{"compound": "Rb₂ZrO₃", "space_group": "Cmc2₁", "method": "DFT (r2SCAN)", "conventional cell volume [Å³]": 559.7, "number of formula units Z": 4}
{"compound": "BaLuIO₆", "space_group": "P312", "method": "DFT (r2SCAN)", "unit cell volume (9 atoms) [Å³]": 148.8, "volume per atom [Å³]": 16.53}
{"compound": "TiGe3O8", "space_group": "Imm2", "method": "MACE-MPA-0 (machine-learned potential)", "unit cell volume [Å³]": 273.7, "number of atoms in the cell": 24}
{"compound": "WMo₂GeSi₅", "space_group": "Cm", "method": "MACE-MPA-0 (machine-learned potential)", "unit cell volume (Z = 2) [Å³]": 248.7}